Calculated properties

hybrid DFT (HSE06) run on Au4La3Si4Y (C2/m, No. 12) finished: density of states within about 0.4 eV of the Fermi energy = 0.348 states/eV per atom